NiIn2SnO6 (R3) by r²SCAN+U => cell volume (hexagonal axes, 30 atoms) 356.7 Å³, volume per atom 11.89 Å³
LiInPo2 (P-4m2) by r²SCAN+rVV10 => unit cell volume (Z = 1) 140.8 Å³, volume per atom 35.21 Å³
BiSb5Se6Te3 (P3m1) by r²SCAN+D3(BJ) => volume of the conventional unit cell (15 atoms) 436.5 Å³, volume per atom 29.10 Å³
KLi2As (Pmmn) by DFT-PBEsol => cell volume 183.7 Å³, number of formula units Z 2
antifluorite lithium sulphide by PBE+D3 => volume of the unit cell (Z = 4) 176.5 Å³, volume per atom 14.71 Å³
In2GaAlO6 (Cm) by DFT-PBE => cell volume V 244.0 Å³, number of atoms in the cell 20
BC8 germanium by Tersoff (force field) => unit cell volume (16 atoms) 335.7 Å³
La16In14SnRuO48 (P-1) by HSEsol => volume of the unit cell (Z = 1) 1083 Å³
Sc2FeRuRh4B2 (P4/mbm) by DFT-r2SCAN => conventional cell volume 260.8 Å³, number of formula units Z 2
C2H8I3NSn (Pna2_1) by r²SCAN+rVV10 => unit cell volume (60 atoms) 1015 Å³
nickel pyrovanadate (C2/m) by r²SCAN+U => cell volume (Z = 2) 259.6 Å³
PtS2O6F2 (P-3) by DFT (LDA) => unit-cell volume (11 atoms) 137.4 Å³
GaAl2N3 (I4/mmm) by DFT-PBEsol => unit cell volume 104.0 Å³, number of formula units Z 2, volume per atom 8.666 Å³
PbHfF6 (Cmme) by DFT-r2SCAN => conventional cell volume 447.4 Å³, number of formula units Z 4, volume per atom 13.98 Å³
Hg2Zn2Se2TeS (R3m) by PBEsol+D3(BJ) => volume of the conventional unit cell (hexagonal axes, 24 atoms) 607.7 Å³, volume per atom 25.32 Å³
Ba2Cl5 (Ibam) by SOGGA => unit cell volume 742.3 Å³, number of formula units Z 4
Mo3C2 (R-3c) by DFT-r2SCAN => cell volume (hexagonal axes) 350.7 Å³, number of atoms in the cell 30
K6WP4 (P6_3mc) by r²SCAN+rVV10 => unit cell volume 682.2 Å³, number of atoms in the cell 22
AgS2TaO7 (Cmcm) by r²SCAN+D3(BJ) => conventional cell volume (Z = 4) 595.5 Å³
Sc4SeS5 (C2/m) by DFT-r2SCAN => cell volume V (20 atoms) 443.8 Å³, volume per atom 22.19 Å³
Ho2MgTiO6 (P2_1/c) by DFT-r2SCAN => unit-cell volume 222.6 Å³, number of atoms in the cell 20, volume per atom 11.13 Å³
BVO (P3_212) by DFT-r2SCAN => volume of the unit cell (18 atoms) 310.7 Å³
In3PAs2 (I-4m2) by DFT-r2SCAN => unit cell volume 330.5 Å³, number of formula units Z 2
MoSnS2Se2 (P-6m2) by BEEF-vdW (remark: doubtful: it relaxed to a cell whose proportions differ from the given one's by over 8%) => conventional cell volume (Z = 1) 140.8 Å³, volume per atom 23.46 Å³
RbTe (Pbam) by DFT-PBEsol => volume of the unit cell 302.6 Å³, number of atoms in the cell 8, volume per atom 37.83 Å³
Cs4SrCaMg2Bi4 (P1) by DFT-PBEsol => cell volume V 998.2 Å³, number of formula units Z 2
NaCaLaH6 (P3) by DFT-r2SCAN => volume of the conventional unit cell (Z = 1) 114.0 Å³
Ba3ZrTi2O9 (P4mm) by PET-OMat-S (machine-learned potential) => unit cell volume (15 atoms) 209.6 Å³
AgCuZn2 (Pmmn) by DFT-PBEsol => cell volume (Z = 2) 110.3 Å³
Rh2CuSi2 (P4/mbm) by DFT (LDA) => cell volume V 127.6 Å³, number of atoms in the cell 10
HfSn2ZrS8 (C2/m) by rMS-RPBEl => volume of the unit cell 590.1 Å³, number of formula units Z 2
ZrTeFI (P1) by PET-MAD-S 1.6+D3(BJ) (machine-learned potential) => conventional cell volume 402.1 Å³, number of formula units Z 4